| formula | symmetry | functional | result |
|---|---|---|---|
| hexagonal Zr9Al4O3 | P6_3/mmc | DFT-r2SCAN | mean Bader basin volume (Zr) 18.0 Å³; mean Bader basin volume (Al) 19.4 Å³; mean Bader basin volume (O) 10.5 Å³ |
| tetragonal W3B2 | P4/mbm | DFT-r2SCAN | mean Bader basin volume (W) 13.2 Å³; mean Bader basin volume (B) 8.9 Å³ |
| orthorhombic Ca3Rh2Si2 | Pbcm | DFT-r2SCAN | mean Bader basin volume (Ca) 14.3 Å³; mean Bader basin volume (Rh) 26.4 Å³; mean Bader basin volume (Si) 25.4 Å³ |
| orthorhombic Zr3Co6Si5 | Pmmn | DFT-r2SCAN | mean Bader basin volume (Zr) 12.7 Å³; mean Bader basin volume (Co) 12.9 Å³; mean Bader basin volume (Si) 14.0 Å³ |
| tetragonal LaNiRhSi2 | I-4m2 | DFT-r2SCAN | mean Bader basin volume (La) 20.1 Å³; mean Bader basin volume (Ni) 13.9 Å³; mean Bader basin volume (Rh) 19.4 Å³; mean Bader basin volume (Si) 15.9 Å³ |
| orthorhombic Mg2HgS3 | Fdd2 | DFT-r2SCAN | mean Bader basin volume (Mg) 6.4 Å³; mean Bader basin volume (Hg) 25.2 Å³; mean Bader basin volume (S) 34.7 Å³ |
| monoclinic ZrTi2Ni4As4 | Pm | DFT-r2SCAN | mean Bader basin volume (Zr) 13.2 Å³; mean Bader basin volume (Ti) 10.3 Å³; mean Bader basin volume (Ni) 12.7 Å³; mean Bader basin volume (As) 20.1 Å³ |
| monoclinic PtIn5 | P2_1/m | DFT-r2SCAN | mean Bader basin volume (Pt) 24.5 Å³; mean Bader basin volume (In) 23.3 Å³ |
| Cr2Mn3Ga | P4/mmm | DFT-r2SCAN | mean Bader basin volume (Cr) 13.7 Å³; mean Bader basin volume (Mn) 14.0 Å³; mean Bader basin volume (Ga) 16.8 Å³ |
| EuAl2Se2S2 | Cccm | r2SCAN+rVV10 | mean Bader basin volume (Eu) 21.3 Å³; mean Bader basin volume (Al) 5.5 Å³; mean Bader basin volume (Se) 35.7 Å³; mean Bader basin volume (S) 32.4 Å³ |
| ZrNb | P4/nmm | DFT-r2SCAN | mean Bader basin volume (Zr) 20.2 Å³; mean Bader basin volume (Nb) 21.0 Å³ |
| monoclinic HgCrPuO6 | C2/c | r2SCAN+U | mean Bader basin volume (Hg) 20.2 Å³; mean Bader basin volume (Cr) 7.7 Å³; mean Bader basin volume (Pu) 13.5 Å³; mean Bader basin volume (O) 14.0 Å³ |
| tetragonal Y2NiRh3Ge4 | P-4m2 | DFT-r2SCAN | mean Bader basin volume (Y) 15.4 Å³; mean Bader basin volume (Ni) 14.6 Å³; mean Bader basin volume (Rh) 20.3 Å³; mean Bader basin volume (Ge) 16.5 Å³ |
| monoclinic SrLaTcN4 | P2_1/m | DFT-r2SCAN | mean Bader basin volume (Sr) 18.6 Å³; mean Bader basin volume (La) 19.4 Å³; mean Bader basin volume (Tc) 11.5 Å³; mean Bader basin volume (N) 17.8 Å³ |
| orthorhombic NaNb6O15F | Amm2 | DFT-r2SCAN | mean Bader basin volume (Na) 9.1 Å³; mean Bader basin volume (Nb) 9.1 Å³; mean Bader basin volume (O) 14.6 Å³; mean Bader basin volume (F) 11.9 Å³ |
| rhombohedral CaCoIr2Ga4 | R-3m | DFT-r2SCAN | mean Bader basin volume (Ca) 14.2 Å³; mean Bader basin volume (Co) 11.3 Å³; mean Bader basin volume (Ir) 24.0 Å³; mean Bader basin volume (Ga) 14.6 Å³ |